{"formula": "orthorhombic Sr2GaBiSb", "sg": "Pmmn", "xc": "r2SCAN+rVV10", "free-carrier plasma frequency [eV]": 3.53, "Fermi velocity vF (rms) [×10⁵ m/s]": 6.94, "ρ0λ product [×10⁻¹⁶ Ω m²]": 31.2, "lowest free-carrier plasma energy [eV]": 0.91, "max. plasma freq. [eV]": 5.48, "resistivity × MFP along the best axis [×10⁻¹⁶ Ω m²]": 15.2}